First-principles data

| Compound | Symmetry | Theory | E_above_hull [meV per atom] | D_calc [g cm⁻³] |
|---|---|---|---|---|
| CuFe3(PO4)4 | Pm | r²SCAN+U | 33 | 3.61 |